[DFT-PBE] NbTiCN (space group P4/mmm, No. 123): cell volume V (Z = 1) = 42.04 Å³
[DFT (r2SCAN)] chalcopyrite ZnSiSb2: cell volume V (Z = 4) = 439.4 Å³
[DFT (r2SCAN)] CeSiO (space group Cmcm, No. 63): cell volume V = 215.9 Å³, number of formula units Z = 4
[DFT (r2SCAN)] SiO2 (space group Cmc21): cell volume V = 1229 Å³, number of atoms in the cell = 72